{"formula": "TaAs2 (tantalum diarsenide)", "sg": "I4/mmm", "xc": "r²SCAN+rVV10", "cell volume V [Å³]": 99.34, "number of formula units Z": 2}
{"formula": "LuZn3GaO6", "sg": "R3m", "xc": "r2SCAN meta-GGA", "unit cell volume (hexagonal axes, Z = 3) [Å³]": 394.3, "volume per atom [Å³]": 11.95}
{"formula": "elpasolite Rb2KFeF6", "xc": "PBE0", "cell volume (Z = 4) [Å³]": 714.8}
{"formula": "purple plague (gold dialuminide)", "sg": "Fm-3m", "xc": "r2SCAN meta-GGA", "cell volume (Z = 4) [Å³]": 217.1, "volume per atom [Å³]": 18.09}